Simulation summary

r²SCAN+rVV10 predicts that C₄H₄BrN₂NaO₃ [C2/c] has an upper limit of the phonon spectrum of 3260 cm-1, a zone-center wavenumber ν_LO of the highest longitudinal mode of 3260 cm-1, a mean phonon frequency of 913 cm-1, a θ_D (from mean phonon frequency) of 1752 K, a maximum phonon gap width Δω_max of 1210 cm-1 and a ZPVE of 169.8 meV per atom.